Computed values

When scheelite-type lutetium orthovanadate is calculated with r2SCAN, the Raman shift of the strongest line is 843 cm-1, the area percentage of the strongest Raman peak is 44, the scattering efficiency of the most intense Raman band is 950 ×10⁻⁹ per cm per sr, the total Raman efficiency S_tot is 2100 ×10⁻⁹ per cm per sr and the isotropic average of the electronic dielectric tensor is 4.84.
We ran r2SCAN on Sc2ZnS4 thiospinel and found that its Raman shift of the strongest line is 214 cm-1, its area percentage of the strongest Raman peak is 83, its scattering efficiency of the most intense Raman band is 920 ×10⁻⁹ per cm per sr, its total Raman efficiency S_tot is 1100 ×10⁻⁹ per cm per sr and its isotropic average of the electronic dielectric tensor is 6.79.
When BaW2TeO9 (P21) is calculated with r2SCAN, the Raman shift of the strongest line is 951 cm-1, the area percentage of the strongest Raman peak is 17, the scattering efficiency of the most intense Raman band is 290 ×10⁻⁹ per cm per sr, the total Raman efficiency S_tot is 1700 ×10⁻⁹ per cm per sr and the isotropic average of the electronic dielectric tensor is 4.16.
When Ag5LaF8 (I-4m2) is calculated with r2SCAN, the Raman shift of the strongest line is 63 cm-1, the area percentage of the strongest Raman peak is 27, the scattering efficiency of the most intense Raman band is 120 ×10⁻⁹ per cm per sr, the total Raman efficiency S_tot is 460 ×10⁻⁹ per cm per sr and the isotropic average of the electronic dielectric tensor is 3.29.
We ran r2SCAN on TaPrNaKO5 (P4/nmm) and found that its Raman shift of the strongest line is 121 cm-1 and its isotropic average of the electronic dielectric tensor is 3.27.
We ran r2SCAN+rVV10 and r2SCAN on SrAg2SiSe3S (P1) and found that its Raman shift of the strongest line is 268 cm-1, its area percentage of the strongest Raman peak is 30, its scattering efficiency of the most intense Raman band is 1300 ×10⁻⁹ per cm per sr, its total Raman efficiency S_tot is 4400 ×10⁻⁹ per cm per sr and its isotropic average of the electronic dielectric tensor is 6.57.
When Ag2In2GeS6 (Cc) is calculated with r2SCAN, the Raman shift of the strongest line is 296 cm-1, the area percentage of the strongest Raman peak is 11, the scattering efficiency of the most intense Raman band is 730 ×10⁻⁹ per cm per sr, the total Raman efficiency S_tot is 6800 ×10⁻⁹ per cm per sr and the isotropic average of the electronic dielectric tensor is 6.00.
When Ca4SrO5 (C2/m) is calculated with r2SCAN, the Raman shift of the strongest line is 216 cm-1, the area percentage of the strongest Raman peak is 24, the scattering efficiency of the most intense Raman band is 1.1 ×10⁻⁹ per cm per sr, the total Raman efficiency S_tot is 4.6 ×10⁻⁹ per cm per sr and the isotropic average of the electronic dielectric tensor is 3.53.
We ran r2SCAN on zinc aluminum selenide (I-4) and found that its Raman shift of the strongest line is 140 cm-1, its area percentage of the strongest Raman peak is 69, its scattering efficiency of the most intense Raman band is 1200 ×10⁻⁹ per cm per sr, its total Raman efficiency S_tot is 1700 ×10⁻⁹ per cm per sr and its isotropic average of the electronic dielectric tensor is 5.64.
We ran r2SCAN+rVV10 and r2SCAN on InPSeS3 (P1) and found that its Raman shift of the strongest line is 212 cm-1, its area percentage of the strongest Raman peak is 22, its scattering efficiency of the most intense Raman band is 1500 ×10⁻⁹ per cm per sr, its total Raman efficiency S_tot is 6800 ×10⁻⁹ per cm per sr and its isotropic average of the electronic dielectric tensor is 5.63.
We ran r2SCAN on Al5As2PSe3 (Pmm2) and found that its Raman shift of the strongest line is 105 cm-1, its area percentage of the strongest Raman peak is 40, its scattering efficiency of the most intense Raman band is 830 ×10⁻⁹ per cm per sr, its total Raman efficiency S_tot is 2100 ×10⁻⁹ per cm per sr and its isotropic average of the electronic dielectric tensor is 6.54.
We ran r2SCAN on SrCu2GeSe4 (Ama2) and found that its Raman shift of the strongest line is 186 cm-1, its area percentage of the strongest Raman peak is 39, its scattering efficiency of the most intense Raman band is 16000 ×10⁻⁹ per cm per sr, its total Raman efficiency S_tot is 40000 ×10⁻⁹ per cm per sr and its isotropic average of the electronic dielectric tensor is 8.22.
We ran r2SCAN on bismuth arsenate (I41/a) and found that its Raman shift of the strongest line is 808 cm-1, its area percentage of the strongest Raman peak is 37, its scattering efficiency of the most intense Raman band is 380 ×10⁻⁹ per cm per sr, its total Raman efficiency S_tot is 1000 ×10⁻⁹ per cm per sr and its isotropic average of the electronic dielectric tensor is 4.97.
When Nb3Sb2Te5 (I-43m) is calculated with r2SCAN, the Raman shift of the strongest line is 176 cm-1, the area percentage of the strongest Raman peak is 30, the scattering efficiency of the most intense Raman band is 7400 ×10⁻⁹ per cm per sr, the total Raman efficiency S_tot is 24000 ×10⁻⁹ per cm per sr and the isotropic average of the electronic dielectric tensor is 21.60.
We ran r2SCAN on TiMgSiO5 (Cc) and found that its Raman shift of the strongest line is 101 cm-1, its area percentage of the strongest Raman peak is 53, its scattering efficiency of the most intense Raman band is 1800 ×10⁻⁹ per cm per sr, its total Raman efficiency S_tot is 3300 ×10⁻⁹ per cm per sr and its isotropic average of the electronic dielectric tensor is 3.90.
We ran r2SCAN on Ir2TiMg (Fm-3m) and found that its Raman shift of the strongest line is 171 cm-1.
When Ag2IF·H2O (P21) is calculated with r2SCAN+rVV10 and r2SCAN, the Raman shift of the strongest line is 85 cm-1, the area percentage of the strongest Raman peak is 43, the scattering efficiency of the most intense Raman band is 1500 ×10⁻⁹ per cm per sr, the total Raman efficiency S_tot is 3500 ×10⁻⁹ per cm per sr and the isotropic average of the electronic dielectric tensor is 4.56.
We ran r2SCAN on Zn4B6O12Te (I-43m) and found that its Raman shift of the strongest line is 194 cm-1, its area percentage of the strongest Raman peak is 27, its scattering efficiency of the most intense Raman band is 21 ×10⁻⁹ per cm per sr, its total Raman efficiency S_tot is 78 ×10⁻⁹ per cm per sr and its isotropic average of the electronic dielectric tensor is 3.50.
When InSbSe3 (Cmc21) is calculated with r2SCAN+rVV10 and r2SCAN, the Raman shift of the strongest line is 105 cm-1, the area percentage of the strongest Raman peak is 18, the scattering efficiency of the most intense Raman band is 16000 ×10⁻⁹ per cm per sr, the total Raman efficiency S_tot is 90000 ×10⁻⁹ per cm per sr and the isotropic average of the electronic dielectric tensor is 11.84.
We ran r2SCAN+rVV10 and r2SCAN on In4Se3S (P63mc) and found that its Raman shift of the strongest line is 125 cm-1, its area percentage of the strongest Raman peak is 66, its scattering efficiency of the most intense Raman band is 6700 ×10⁻⁹ per cm per sr, its total Raman efficiency S_tot is 10000 ×10⁻⁹ per cm per sr and its isotropic average of the electronic dielectric tensor is 6.93.
When Ag4SO4Te (P213) is calculated with r2SCAN, the Raman shift of the strongest line is 51 cm-1, the area percentage of the strongest Raman peak is 17, the scattering efficiency of the most intense Raman band is 690 ×10⁻⁹ per cm per sr, the total Raman efficiency S_tot is 4200 ×10⁻⁹ per cm per sr and the isotropic average of the electronic dielectric tensor is 6.35.
When ZnS (P63mc) is calculated with r2SCAN, the Raman shift of the strongest line is 273 cm-1, the area percentage of the strongest Raman peak is 40, the scattering efficiency of the most intense Raman band is 15 ×10⁻⁹ per cm per sr, the total Raman efficiency S_tot is 36 ×10⁻⁹ per cm per sr and the isotropic average of the electronic dielectric tensor is 5.43. When ZnS (phase not stated) is measured, the electronic permittivity is 5.07 (300 K).
When Ga5P3Se2S (Pmm2) is calculated with r2SCAN, the Raman shift of the strongest line is 112 cm-1, the area percentage of the strongest Raman peak is 38, the scattering efficiency of the most intense Raman band is 1700 ×10⁻⁹ per cm per sr, the total Raman efficiency S_tot is 4600 ×10⁻⁹ per cm per sr and the isotropic average of the electronic dielectric tensor is 7.84.
When BiYO3 (R3c) is calculated with r2SCAN, the Raman shift of the strongest line is 156 cm-1, the area percentage of the strongest Raman peak is 24, the scattering efficiency of the most intense Raman band is 940 ×10⁻⁹ per cm per sr, the total Raman efficiency S_tot is 3800 ×10⁻⁹ per cm per sr and the isotropic average of the electronic dielectric tensor is 4.87.